First-principles data

r2SCAN+rVV10 gives SnBi4Po7 (P-3m1) a magnetic moment of 0.00 μB/formula unit.
hybrid DFT (HSE06) gives full-Heusler Na2TlSb a magnetic moment of 0.00 μB per formula unit.